r2SCAN meta-GGA run on tetragonal Ac2O2Te (space group I4/mmm) finished: volume of the conventional unit cell (Z = 2) = 247.3 Å³
r2SCAN meta-GGA run on cubic Ni-Fe compound NiFe (space group Pm-3m) finished: volume of the conventional unit cell (2 atoms) = 22.94 Å³, volume per atom = 11.47 Å³